Computed values

Compound	Space group	System	Method	Remark	Result
alpha-Zn2V2O7	C2/c	Mo on V's site	DD-RSH-CAM	further charges may be stable	E(0/+1) - E_VBM 3.41 eV
Cu3Ga3Te4Se2	C2	N dopant on a Te site, 4c position, (x, y, z) = (0.08, 0.25, 0.56)	DD-RSH-CAM	-	E(−1/0) - E_VBM 0.03 eV; E_CBM - E(−1/0) 1.64 eV
BaAlNbO5	C2/c	Al on Nb's site	HSE06	-	E(−2/−1) - E_VBM 1.59 eV; E_CBM - E(−2/−1) 2.89 eV
ZnAlAsS	R3m	Al-on-Zn antisite defect	r2SCAN with HSE06 band edges	-	E(0/+1) - E_VBM 2.24 eV; E_CBM - E(0/+1) 0.03 eV
defect chalcopyrite CdAl2Te4	-	Al-on-Cd antisite defect	r2SCAN+rVV10 with HSE06 band edges	-	E(−1/+1) - E_VBM 2.22 eV; E_CBM - E(−1/+1) 0.35 eV
chalcopyrite AgGaSe2	-	Ga-on-Se antisite defect	HSE06	further charges may be stable	E(+1/+3) - E_VBM 0.19 eV; E_CBM - E(+1/+3) 1.21 eV; E(0/+1) - E_VBM 0.89 eV; E_CBM - E(0/+1) 0.51 eV; E(−1/0) - E_VBM 1.23 eV; E_CBM - E(−1/0) 0.17 eV
Ag6Mo10O33	P-1	Cd on Ag's site, site 2i at 0.49 0.45 0.76	r2SCAN with HSE06 band edges	further charges may be stable	E(0/+1) - E_VBM 2.35 eV; E_CBM - E(0/+1) 0.76 eV
RbZnBe3F9	P-6c2	Zn interstitial	r2SCAN with HSE06 band edges	further charges may be stable	E(0/+2) - E_VBM 4.79 eV; E_CBM - E(0/+2) 4.01 eV
amorphous La2O3	-	Co dopant on a La site, site-averaged	r²SCAN	the same calculation in HSE06 failed its lab check; a learned potential made the glass	E(0/+1) - E_VBM 0.49 eV; E(−1/0) - E_VBM 1.49 eV; E(−2/−1) - E_VBM 2.70 eV
Ca5Si2N6	C2/m	N vacancy, site 4i at 0.36 0 0.07	DD-RSH-CAM	further charges may be stable	E(+2/+3) - E_VBM 1.01 eV; E_CBM - E(+2/+3) 3.36 eV; E(+1/+2) - E_VBM 1.33 eV; E_CBM - E(+1/+2) 3.03 eV; E(−1/+1) - E_VBM 3.02 eV; E_CBM - E(−1/+1) 1.34 eV
Ba4Zr3O10	I4/mmm	N on O's site, site 4c at 0 0.5 0	r2SCAN with HSE06 band edges	further charges may be stable	E(+2/+3) - E_VBM 1.33 eV; E_CBM - E(+2/+3) 3.36 eV; E(0/+2) - E_VBM 1.53 eV; E_CBM - E(0/+2) 3.15 eV; E(−1/0) - E_VBM 1.98 eV; E_CBM - E(−1/0) 2.71 eV
4H-SiC	-	C–P complex (C(Si)–P(Si))	HSE06	-	E(−1/+1) - E_VBM 2.97 eV; E_CBM - E(−1/+1) 0.17 eV